DFT results

Calculations on ScBiS3 (R3c) with r2SCANh yield a V/N of 23.9 A^3/atom.